Simulation summary

jeppeite (K2Ti6O13) (C2/m, No. 12) was studied in r²SCAN, where its K phonon band center equals 130 cm-1, its Ti phonon band center equals 319 cm-1 and its O phonon band center equals 431 cm-1.

Li2BaSiSe4 (I-42m, No. 121) was studied in r2SCAN+rVV10, where its Li phonon band center equals 274 cm-1, its Ba phonon band center equals 88 cm-1, its Si phonon band center equals 373 cm-1 and its Se phonon band center equals 134 cm-1.

Within r2SCAN+rVV10, Mg(H2PO4)2·2H2O (P2_1/c, No. 14) is found to have a Mg phonon band center of 311 cm-1, a H phonon band center of 1650 cm-1, a P phonon band center of 638 cm-1 and an O phonon band center of 494 cm-1.

Within r2SCAN+rVV10, defect chalcopyrite MgGa2Se4 is found to have a Mg phonon band center of 248 cm-1, a Ga phonon band center of 178 cm-1 and a Se phonon band center of 149 cm-1.